HSE06 hybrid DFT gives a H–vacancy defect pair (H_i–v_Cu) in cuprite (red copper oxide) (remark: the host may rearrange around v_Cu(0)) a binding energy (positive if they attract) (Fermi level at the valence band's top) of 2.32 eV and a binding energy (positive if they attract) (between neutral defects) of 3.01 eV.

DFT (PBEsol) gives Mo14Rb4N21 (P-6, No. 174) a bulk modulus of 151 GPa.